Ga8Mn4Sc (space group I4/mmm, no. 139) / r2SCAN / volume of the conventional unit cell (Z = 2) 392.9 Å³ / volume per atom 15.11 Å³
Ta4Pd (space group Fmmm) / PET-MAD-S 1.6 (machine-learned potential) / volume of the conventional unit cell 346.4 Å³ / number of formula units Z 4
C18H42N4O4 (space group P-1) / r2SCAN+rVV10 / volume of the conventional unit cell (68 atoms) 505.9 Å³ / volume per atom 7.440 Å³
HfTa2C3 (space group I4/mmm) / PBEsol / volume of the conventional unit cell (Z = 2) 135.9 Å³